r2SCAN+rVV10 run on Al₉P₉PbS₃₆Te₂ (P1) finished: ρ = 2.47 g/cm^3, signed distance to the hull of all other phases (positive above) = 39 meV/atom